DFT results

r²SCAN+rVV10 gives zinc-blende BePo (F-43m) a total magnetic moment of 0.00 μB per formula unit.